Computed values

r²SCAN predicts that RuCuZnGa [F-43m] has a plasma frequency of 6.21 eV, a Fermi velocity v_F (rms) of 7.09 ×10⁵ m/s and a product of electrical resistivity ρ and carrier mean free path λ of 9.83 ×10⁻¹⁶ Ω m².

r²SCAN gives La3Au2Zn [P4/mmm] an interband contribution to ε_2 at 0.5 eV of 70, an interband contribution to ε_2 at 0.75 eV of 48, an interband contribution to ε_2 at 1 eV of 30, an interband contribution to ε_2 at 1.25 eV of 25, an interband contribution to ε_2 at 1.5 eV of 20 and an interband contribution to ε_2 at 2 eV of 18.

r²SCAN+rVV10 gives C8H8N2O3 [P-1] a heat of formation of -0.38 eV/atom.

HSE gives GaVO4 [Pnc2] a heat of formation of -2.12 eV/atom.

r²SCAN gives Ti4AuSnN2 [P-6m2] an avg. Bader vol. (Ti) of 9.7 Å³, an avg. Bader vol. (Au) of 23.6 Å³, an avg. Bader vol. (Sn) of 24.4 Å³ and an avg. Bader vol. (N) of 11.8 Å³.

LDA predicts that InBAs2 [P3m1] (on the lattice of InBP2) has an electronic density of states near the Fermi level (within about 0.2 eV) of 0.181 states/eV per atom.

LDA gives VPtGa [P63/mmc] (remark: not the ground state; doubtful) an atomic volume of 13.8 Å^3/atom.

r²SCAN predicts that PdPtSn2 [P21/m] has a density of states at the Fermi level with spin-orbit coupling of 0.36 per eV per atom.

r²SCAN+D3(BJ)-ATM gives a neutral V_In center (site 7 of 7) in In7AlAs5Sb3 [Pm] (32-atom cell, from the pure elements) (remark: doubtful: it includes the strain energy of another functional's geometry) a defect formation enthalpy ΔH_f of 2.97 eV.

r²SCAN gives Y2CrS4 [Pca21] a CBM effective mass of 0.68 m_e.

r²SCAN gives Y4Ru2Pt [R-3m] an elastic stiffness C11 of 137 GPa, an elastic stiffness C12 of 73.4 GPa, an elastic stiffness C13 of 78.2 GPa, an elastic stiffness C33 of 120 GPa, an elastic stiffness C44 of 50.6 GPa and an elastic stiffness C14 of 18.0 GPa.

HSEsol gives Zn2ZrTiN4 [P1] a calculated direct band gap of 2.86 eV, a calculated E_g^SOC of 2.59 eV, a theoretical density of 6.04 g/cm^3 and a formation energy ΔE_cp relative to the most competing phases of 29 meV/atom.

r²SCAN predicts that Mg2Ag4Zn [Cmmm] has a K_0 of 75 GPa.

r²SCAN+rVV10 with HSE06 band edges predicts that an As_In center in CuPt-ordered In2AsP (site 3a at 0 0 0, in the growth that favours it most) (remark: further charges may be stable) has a formation energy in the +2 charge state with the Fermi level at the valence band maximum of 0.36 eV, a formation energy in the +1 charge state with the Fermi level at the valence band maximum of 0.81 eV and a formation energy in the 0 charge state with the Fermi level at the valence band maximum of 1.58 eV.

optPBE-vdW predicts that LaMnC2 [P41] has an electronic density of states near the Fermi level (within about 0.4 eV) of 0.480 states/eV per atom, a spin polarization near E_F of -52.38 % and a highest spin magnetic moment among all atomic sites of 2.356 μB.

MS0 gives Ba2Sc2O5 [Cm] a calculated widest DOS gap near the Fermi level E_F of 3.373 eV and a calculated occupied-unoccupied gap of 3.373 eV.